Calculated properties

When triclinic C14H10N2O4S in P-1 is calculated with r2SCAN+rVV10, the number of electrons in occupied 2p states per C atom is 2.8, the occupied C 2p band centre relative to the VBM is -4.63 eV, the number of electrons in occupied 1s states per H atom is 0.7, the occupied H 1s band centre relative to the VBM is -5.82 eV, the number of electrons in occupied 2p states per O atom is 4.6 and the occupied O 2p band centre relative to the VBM is -3.74 eV. We ran r2SCAN+rVV10 on monoclinic Ra3PI2 in C2/m and found that its number of electrons in occupied 3p states per P atom is 4.9, its EF-referenced center of mass of the occupied P 3p partial DOS is -2.32 eV, its number of electrons in occupied 5p states per I atom is 5.7 and its EF-referenced center of mass of the occupied I 5p partial DOS is -5.54 eV. We ran r2SCAN+U on triclinic WFeMg2O6 in P1 and found that its number of electrons in occupied 3d states per Fe atom is 6.2, its occupied Fe 3d band centre relative to the VBM is -3.40 eV, its number of electrons in occupied 5d states per W atom is 3.0, its occupied W 5d band centre relative to the VBM is -6.17 eV, its number of electrons in occupied 2p states per O atom is 5.1 and its occupied O 2p band centre relative to the VBM is -4.19 eV. We ran DFT-r2SCAN on Pr2Fe2O3Se2 in I4/mmm and found that its number of electrons in occupied 5d states per Pr atom is 1.3, its occupied Pr 5d band centre relative to the VBM is -4.02 eV, its number of electrons in occupied 3d states per Fe atom is 6.3, its occupied Fe 3d band centre relative to the VBM is -3.11 eV, its number of electrons in occupied 2p states per O atom is 4.9 and its occupied O 2p band centre relative to the VBM is -4.05 eV. We ran DFT-r2SCAN on tetragonal Al3Ir4Ti in I4/mmm and found that its number of electrons in occupied 3d states per Ti atom is 2.8, its EF-referenced center of mass of the occupied Ti 3d partial DOS is -3.47 eV, its number of electrons in occupied 5d states per Ir atom is 8.1, its EF-referenced center of mass of the occupied Ir 5d partial DOS is -3.69 eV, its number of electrons in occupied 3p states per Al atom is 2.2 and its EF-referenced center of mass of the occupied Al 3p partial DOS is -5.03 eV. We ran r2SCAN+U on monoclinic NpAc2CaO6 in P21/c and found that its number of electrons in occupied 5f states per Np atom is 3.8, its occupied Np 5f band centre relative to the VBM is -0.83 eV, its number of electrons in occupied 2p states per O atom is 4.8 and its occupied O 2p band centre relative to the VBM is -3.02 eV. We ran r2SCAN+rVV10 on monoclinic C10H8AgN3O2 in P2/c and found that its number of electrons in occupied 4d states per Ag atom is 9.8, its occupied Ag 4d band centre relative to the VBM is -2.70 eV, its number of electrons in occupied 2p states per C atom is 2.6, its occupied C 2p band centre relative to the VBM is -6.33 eV, its number of electrons in occupied 2p states per O atom is 4.5 and its occupied O 2p band centre relative to the VBM is -4.76 eV. When cubic Cs3N4H12F3 in I-43d is calculated with DFT-r2SCAN, the number of electrons in occupied 5p states per Cs atom is 6.0, the occupied Cs 5p band centre relative to the VBM is -6.11 eV, the number of electrons in occupied 2p states per N atom is 4.4, the occupied N 2p band centre relative to the VBM is -3.08 eV, the number of electrons in occupied 1s states per H atom is 0.5 and the occupied H 1s band centre relative to the VBM is -5.21 eV. We ran DFT-r2SCAN on Ca2CuGe3 in Pmm2 and found that its number of electrons in occupied 3d states per Cu atom is 9.8, its EF-referenced center of mass of the occupied Cu 3d partial DOS is -3.48 eV, its number of electrons in occupied 4s states per Ge atom is 1.5, its EF-referenced center of mass of the occupied Ge 4s partial DOS is -8.99 eV, its number of electrons in occupied 4p states per Ge atom is 3.4 and its EF-referenced center of mass of the occupied Ge 4p partial DOS is -2.97 eV. When La2Pt4AgAs3 in P-4m2 is calculated with DFT-r2SCAN, the number of electrons in occupied 4d states per Ag atom is 9.8, the EF-referenced center of mass of the occupied Ag 4d partial DOS is -5.07 eV, the number of electrons in occupied 4s states per As atom is 1.6, the EF-referenced center of mass of the occupied As 4s partial DOS is -11.94 eV, the number of electrons in occupied 4p states per As atom is 3.6 and the EF-referenced center of mass of the occupied As 4p partial DOS is -4.46 eV. When monoclinic MnAcGeO5 in C2/c is calculated with r2SCAN+U, the number of electrons in occupied 4s states per Ge atom is 0.5, the occupied Ge 4s band centre relative to the VBM is -7.25 eV, the number of electrons in occupied 4p states per Ge atom is 0.9, the occupied Ge 4p band centre relative to the VBM is -4.28 eV, the number of electrons in occupied 2p states per O atom is 4.9 and the occupied O 2p band centre relative to the VBM is -2.60 eV. When orthorhombic Al3Tb2Ge4 in Cmce is calculated with DFT-r2SCAN, the number of electrons in occupied 4p states per Ge atom is 2.9 and the EF-referenced center of mass of the occupied Ge 4p partial DOS is -3.54 eV. When monoclinic Ti2FeKO6 in C2/c is calculated with r2SCAN+U, the number of electrons in occupied 3p states per K atom is 6.0, the occupied K 3p band centre relative to the VBM is -11.04 eV, the number of electrons in occupied 3d states per Fe atom is 5.7, the occupied Fe 3d band centre relative to the VBM is -4.80 eV, the number of electrons in occupied 3d states per Ti atom is 2.0 and the occupied Ti 3d band centre relative to the VBM is -2.74 eV. We ran DFT-r2SCAN on monoclinic Au6MgY in C2/m and found that its number of electrons in occupied 4d states per Y atom is 2.3, its EF-referenced center of mass of the occupied Y 4d partial DOS is -3.32 eV, its number of electrons in occupied 5d states per Au atom is 9.7 and its EF-referenced center of mass of the occupied Au 5d partial DOS is -4.66 eV. We ran r2SCAN+rVV10 on monoclinic PdC6N2H18Cl2 in C2/m and found that its number of electrons in occupied 2p states per N atom is 4.0, its occupied N 2p band centre relative to the VBM is -5.97 eV, its number of electrons in occupied 1s states per H atom is 0.7, its occupied H 1s band centre relative to the VBM is -5.43 eV, its number of electrons in occupied 4d states per Pd atom is 8.8 and its occupied Pd 4d band centre relative to the VBM is -1.29 eV. We ran DFT-r2SCAN on monoclinic HfCu2TeS2 in C2/m and found that its number of electrons in occupied 3d states per Cu atom is 9.7, its occupied Cu 3d band centre relative to the VBM is -2.97 eV, its number of electrons in occupied 5d states per Hf atom is 2.9, its number of electrons in occupied 5s states per Te atom is 1.7, its occupied Te 5s band centre relative to the VBM is -12.20 eV and its number of electrons in occupied 5p states per Te atom is 4.6. We ran DFT-r2SCAN on Sc2Rh3Pd3 in Pmmm and found that its number of electrons in occupied 3d states per Sc atom is 1.8, its EF-referenced center of mass of the occupied Sc 3d partial DOS is -2.55 eV, its number of electrons in occupied 4d states per Rh atom is 8.4, its EF-referenced center of mass of the occupied Rh 4d partial DOS is -2.27 eV, its number of electrons in occupied 4d states per Pd atom is 9.2 and its EF-referenced center of mass of the occupied Pd 4d partial DOS is -3.23 eV. We ran DFT-r2SCAN on hexagonal Am3AlCoS7 in P63 and found that its number of electrons in occupied 3p states per S atom is 4.6 and its EF-referenced center of mass of the occupied S 3p partial DOS is -3.21 eV. We ran DFT-r2SCAN on orthorhombic Fe6GeB2 in Immm and found that its number of electrons in occupied 3d states per Fe atom is 6.8, its EF-referenced center of mass of the occupied Fe 3d partial DOS is -2.95 eV, its number of electrons in occupied 4s states per Ge atom is 1.4, its EF-referenced center of mass of the occupied Ge 4s partial DOS is -10.27 eV, its number of electrons in occupied 4p states per Ge atom is 3.2 and its EF-referenced center of mass of the occupied Ge 4p partial DOS is -4.85 eV. We ran DFT-r2SCAN on orthorhombic SnGaIn5 in Imma and found that its number of electrons in occupied 4p states per Ga atom is 1.9, its EF-referenced center of mass of the occupied Ga 4p partial DOS is -4.02 eV, its number of electrons in occupied 5s states per Sn atom is 1.6, its EF-referenced center of mass of the occupied Sn 5s partial DOS is -6.43 eV, its number of electrons in occupied 5p states per Sn atom is 2.2 and its EF-referenced center of mass of the occupied Sn 5p partial DOS is -3.06 eV. When monoclinic Al2La3Ge2 in C2/m is calculated with DFT-r2SCAN, the number of electrons in occupied 5d states per La atom is 2.1, the EF-referenced center of mass of the occupied La 5d partial DOS is -1.74 eV, the number of electrons in occupied 4f states per La atom is 0.1, the EF-referenced center of mass of the occupied La 4f partial DOS is -1.28 eV, the number of electrons in occupied 3p states per Al atom is 2.2 and the EF-referenced center of mass of the occupied Al 3p partial DOS is -2.37 eV. When BaYZn2Ge2 in P-3m1 is calculated with DFT-r2SCAN, the number of electrons in occupied 5p states per Ba atom is 6.0, the EF-referenced center of mass of the occupied Ba 5p partial DOS is -13.96 eV, the number of electrons in occupied 4d states per Y atom is 2.2, the EF-referenced center of mass of the occupied Y 4d partial DOS is -2.55 eV, the number of electrons in occupied 3d states per Zn atom is 9.9 and the EF-referenced center of mass of the occupied Zn 3d partial DOS is -7.74 eV. When Y2Ni2Ir2P3 in I-4m2 is calculated with DFT-r2SCAN, the number of electrons in occupied 3p states per P atom is 3.7 and the EF-referenced center of mass of the occupied P 3p partial DOS is -5.03 eV. When tetragonal In6HfY in P4/mmm is calculated with DFT-r2SCAN, the number of electrons in occupied 5p states per In atom is 2.0 and the EF-referenced center of mass of the occupied In 5p partial DOS is -3.65 eV.